Simulation summary

[r2SCAN] CrMoC2 (P4/mmm, #123): volume of the unit cell (4 atoms) = 39.11 Å³, volume per atom = 9.777 Å³
[MACE-MPA-0 (machine-learned potential)] AlSbO3 (R3m, #160): unit cell volume (hexagonal axes) = 181.5 Å³, number of atoms in the cell = 15, volume per atom = 12.10 Å³
[r2SCAN+SOC] K2Ag4BiAs (Pmm2, #25): unit cell volume = 223.4 Å³, number of atoms in the cell = 8, volume per atom = 27.92 Å³
[PBE] InGaN2 (P3m1, #156): unit cell volume = 56.34 Å³, number of formula units Z = 1